We ran r²SCAN+SOC on MgZnAl (Imma) and found that its unit cell volume (12 atoms) is 207.3 Å³.
We ran r²SCAN+rVV10 on K3AgNp2Se6 (C2/m) and found that its unit-cell volume is 685.7 Å³, its number of formula units Z is 2 and its volume per atom is 28.57 Å³.
When SnAsS3 (C2/m) is calculated with rev-vdW-DF2, the volume of the conventional unit cell (Z = 4) is 485.1 Å³.
We ran r²SCAN+rVV10 on Li3Cd2In3 (Immm) and found that its conventional cell volume is 321.6 Å³ and its number of formula units Z is 2.
When TaMoCN (Pmm2) is calculated with DFT (LDA), the volume of the unit cell is 40.79 Å³, the number of formula units Z is 1 and the volume per atom is 10.20 Å³.
We ran DFT (r2SCAN) on YbPtGa (Pnma) and found that its unit cell volume is 230.6 Å³ and its number of atoms in the cell is 12.
When Si7C (P-43m) is calculated with DFT (PBEsol), the cell volume (8 atoms) is 137.5 Å³.
We ran PET-MAD-S 1.6 (machine-learned potential) on antifluorite Mg2Ge (Fm-3m) and found that its volume of the unit cell (12 atoms) is 258.1 Å³.
We ran DFT (PBEsol) on Ta3Fe3Ni3AlGa2 (Imm2) and found that its volume of the conventional unit cell is 308.5 Å³, its number of formula units Z is 2 and its volume per atom is 12.86 Å³.
We ran DFT (PBEsol) on Hg3S2Te (P3m1) and found that its volume of the conventional unit cell (Z = 1) is 169.5 Å³.
When CsPdCl3 (Ibam) is calculated with DFT (r2SCAN), the cell volume (40 atoms) is 1272 Å³.
We ran OFR2 on Sr2Au (Fm-3m) and found that its unit cell volume is 432.4 Å³ and its number of atoms in the cell is 12.
When B2 YCu is calculated with DFT (r2SCAN), the cell volume is 41.54 Å³ and the number of atoms in the cell is 2.
When Ir5Si3 (Pbam) is calculated with DFT (r2SCAN), the cell volume V (Z = 2) is 219.4 Å³.
We ran DFT (PBEsol) on GdGa3O6 (R3) and found that its unit cell volume (hexagonal axes) is 321.9 Å³ and its number of formula units Z is 3.
We ran PET-OMat-S (machine-learned potential) on InCuHfSe3 (P21/m) and found that its volume of the unit cell (Z = 2) is 297.2 Å³ and its volume per atom is 24.77 Å³.
When Eu3Co6Sn5 (Immm) is calculated with PBE+U, the unit cell volume is 565.0 Å³ and the number of atoms in the cell is 28.
We ran DFT (r2SCAN) on K2Mg(SeO3)2 (R-3m) and found that its cell volume V (hexagonal axes, Z = 3) is 490.1 Å³ and its volume per atom is 14.85 Å³.
When Na2PdH6 (Fm-3m) is calculated with DFT (r2SCAN), the volume of the unit cell (36 atoms) is 383.8 Å³.
When TaAl (P213) is calculated with DFT (PBEsol), the cell volume is 135.4 Å³, the number of formula units Z is 4 and the volume per atom is 16.92 Å³.
When Pt5ZnSe (P4/mmm) is calculated with AM05, the cell volume (7 atoms) is 109.5 Å³.
We ran DFT (r2SCAN) on Li4Si2S3 (P-3m1) and found that its cell volume V (9 atoms) is 157.9 Å³.
We ran DFT (r2SCAN) on Mn2RhB2 (Cmmm) and found that its conventional cell volume is 100.1 Å³, its number of atoms in the cell is 10 and its volume per atom is 10.01 Å³.
We ran rev-vdW-DF2 on K2CuIn3Se6 (C2/c) and found that its cell volume (Z = 8) is 2824 Å³ and its volume per atom is 29.42 Å³.